{"compound": "La₆ZnGa₅", "space_group": "Immm", "method": "PET-MAD-S 1.6 (machine-learned potential)", "conventional cell volume [Å³]": 644.5, "number of atoms in the cell": 24}
{"compound": "TaNb₂Si₆", "space_group": "C222", "method": "PET-MAD-S 1.6 (machine-learned potential)", "unit cell volume [Å³]": 259.2, "number of atoms in the cell": 18}
{"compound": "LiYS₂", "space_group": "R3̄m", "method": "DFT (PBEsol)", "unit cell volume (hexagonal axes, 12 atoms) [Å³]": 235.2}
{"compound": "Hf2MoN3", "space_group": "Immm", "method": "DFT (PBEsol)", "unit cell volume [Å³]": 131.1, "number of formula units Z": 2, "volume per atom [Å³]": 10.93}
{"compound": "Cu₆Zn", "space_group": "R3̄m", "method": "PET-OMat-S (machine-learned potential)", "conventional cell volume (hexagonal axes) [Å³]": 254.7, "number of formula units Z": 3, "volume per atom [Å³]": 12.13}
{"compound": "CaLaNiCu", "space_group": "Amm2", "method": "HSE12s", "unit cell volume (Z = 2) [Å³]": 192.4}
{"compound": "Sr₂HfTiO₆", "space_group": "Pmm2", "method": "DFT (PBEsol)", "conventional cell volume [Å³]": 129.1, "number of formula units Z": 1}
{"compound": "Ca₄Po₃Te", "space_group": "Pm3̄m", "method": "revTPSS", "cell volume [Å³]": 273.6, "number of atoms in the cell": 8}